Within r2SCAN+rVV10, hexagonal CsHgSb [P-6m2, #187] is found to have a total magnetic moment of 0.00 μB/formula unit.

Within GGA-PBEsol, hexagonal MnB$_{2}$ [P6/mmm, #191] is found to have a magnetic moment of 0.00 μB per formula unit.